DFT results

| Formula | Space group | Method | Result |
|---|---|---|---|
| TlAcSe$_{2}$ | I4$_{1}$/amd | r2SCAN | conventional cell volume (16 atoms) 538.9 Å³ |
| Mg$_{2}$Cd$_{2}$S$_{2}$TeSe | Cmm2 | PBEsol | volume of the unit cell 428.1 Å³; number of formula units Z 2 |
| BaPdSiGe2 | Fmm2 | vdW-DF3-opt1 | cell volume 416.0 Å³; number of formula units Z 4 |
| Zr2B2P | P-6m2 | r2SCAN | unit cell volume 67.30 Å³; number of atoms in the cell 5 |